r2SCAN+U, harmonic gives TiV2O7 [P1] a high-to-low edge ratio of the lowest vibrational band gap in r2SCAN with a Hubbard U correction (1 if no gap exists) of 1, a zero-point energy (r2SCAN+U) of 74.8 meV/atom and a r2SCAN+U vibrational entropy S_vib at 298 K of 181 J/(mol K).